First-principles data

According to r²SCAN, tetragonal CuAuCdZn [P4/nmm] has a conventional cell volume (8 atoms) of 126.0 Å³.
According to r2SCAN+SOC, hexagonal TaLuS2 [P-6m2] has a conventional cell volume of 83.45 Å³, a number of formula units Z of 1 and a volume per atom of 20.86 Å³.
At the LDA level, rhombohedral HfZrNbN2 [R3m] shows a cell volume V (hexagonal axes, 15 atoms) of 195.2 Å³.
According to r²SCAN, trigonal Cs2ThI6 [P-3m1] has a cell volume V of 445.5 Å³ and a number of formula units Z of 1.
At the r²SCAN level, tetragonal MnHfN2 [I41/amd] shows a unit cell volume (16 atoms) of 180.6 Å³ and a volume per atom of 11.29 Å³.
At the PET-MAD-S 1.6 (machine-learned potential) level, monoclinic HfSnGeSi3N8 [Pm] shows a volume of the conventional unit cell of 175.4 Å³ and a number of formula units Z of 1.
At the GGA-PBEsol level, orthorhombic Hf4Ru3Co [Pmmm] shows a volume of the conventional unit cell of 128.9 Å³ and a number of atoms in the cell of 8.
According to r²SCAN, monoclinic PtPdCo2Ge4 [Pm] has a volume of the unit cell (Z = 1) of 116.9 Å³ and a volume per atom of 14.61 Å³.
At the HISS level, Ba2Cu2Cd2S5 [C2/m] shows a cell volume V (Z = 2) of 511.1 Å³.
At the r2SCAN+rVV10 level, tetragonal NbGaSb [P4/nmm] shows a unit-cell volume (6 atoms) of 114.6 Å³.
At the r²SCAN level, cubic Ba2AuP [Fm-3m] shows a volume of the conventional unit cell of 488.7 Å³ and a number of formula units Z of 4.
At the revTPSS level, tetragonal Ni6AlSi [P4/mmm] shows a cell volume of 84.61 Å³, a number of atoms in the cell of 8 and a volume per atom of 10.58 Å³.
According to r2SCAN+rVV10, monoclinic K6AlP3 [P21/m] has a unit cell volume of 570.2 Å³, a number of atoms in the cell of 20 and a volume per atom of 28.51 Å³.
At the GGA-PBEsol level, tetragonal CaCu2Sn2 [I4/mmm] shows a volume of the conventional unit cell (Z = 2) of 208.5 Å³.
At the r2SCANh level, Cu8In7AlSe8S8 [C2] shows a unit-cell volume of 1435 Å³ and a number of formula units Z of 2.
According to r²SCAN, Hf2Si2SbAs [Pmma] has a cell volume V (12 atoms) of 225.6 Å³.